{"compound": "Zr₄Pt₂NiPd", "space_group": "Pm, No. 6", "method": "r²SCAN-L", "density of states within about 0.2 eV of the Fermi energy [states/eV per atom]": 0.775}
{"compound": "Ta₃Mo₃Sb₂", "space_group": "R32, No. 155", "system": "using the V₃Mo₃Sb₂ cell parameters", "method": "rVV10", "density of states within about 0.2 eV of the Fermi energy [states/eV per atom]": 0.488}